tetragonal Ba$_2$Cu$_3$O$_4$Br$_2$ (space group I4/mmm)
functional: r2SCAN
d(log moment)/d(log volume): -0.25
incompressibility K: 41.2 GPa

trigonal SrBi$_2$O$_6$ (space group P$\bar{3}$1m), V$_{Bi}^{0}$ center, Bi-rich limit
functional: r2SCAN
unrelaxed formation energy E$_f$: 11.46 eV
change in net magnetic moment: 1 μB

ScAsO4 (space group P21/c)
functional: SevenNet-l3i5 (machine-learned potential)
average volume per atom: 10.7 Å^3/atom

cubic Ba$_2$CuIn (space group Fm$\bar{3}$m)
functional: PET-OMAD-S (machine-learned potential)
G$_H$: 5.42 GPa
modulus of elasticity (Hill average): 15.13 GPa
C$_{11}$: 26.61 GPa
C$_{12}$: 23.23 GPa
C$_{44}$: 11.18 GPa
ν$_H$: 0.397

triclinic YReNSeF$_2$ (space group P$\bar{1}$)
functional: r2SCAN+rVV10
net spin moment: 0.00 μ_B/atom

Fe2Si (space group P-3m1)
functional: r2SCAN
average volume per atom: 10.6 Å^3/atom

rhombohedral CaZn$_2$WO$_6$ (space group R3)
functional: PBEsol
softest optical mode frequency at q = 0 (negative if unstable): 79.04 1/cm
relative permittivity ε$_r$ (electronic contribution, averaged over directions): 4.976
directionally averaged long-wavelength refractive index: 2.231
birefringence Δn (n$_e$ − n$_o$): -0.044

C4H3AgN2O (space group P21/c)
functional: HSE06
theoretical smallest direct gap: 4.03 eV
theoretical E$_g$ (with SOC): 3.78 eV